DFT results

When Nb2Pt (I4/mcm) is calculated with SevenNet-0 (machine-learned potential), the unit cell volume (Z = 4) is 211.9 Å³.